| Crystal | Space group | Theory | Remark | Result |
|---|---|---|---|---|
| Eu₂VO₄ | #12 | r2SCAN+U | - | unscreened Drude ħω_p 1.30 eV; minimum principal-axis bare plasma energy ħω_p,min 0.57 eV; position of the lowest plasmon resonance 1.64 eV; spectral width of the transmission window above the plasmon 1.52 eV; solar absorptivity of the opaque material 79 %; luminous transmittance of a 10 nm thick film 94 % |
| YCuS2 | P212121 | r2SCAN + spin-orbit coupling | The undoped crystal's own electrons and holes change the coefficient by 10 μV/K or more up to 10¹⁸ per cm³ at 900 K, and the second set's often at heavier doping and lower temperature too. Those values hang on the gap, and on giving electrons and holes the same relaxation time. r2SCAN usually makes a gap too narrow. HSE06 gives these bands a gap of 2.10 eV | electrical conductivity per relaxation time σ/τ of the undoped material at 900 K 0.0021 ×10¹⁸ per Ω m s |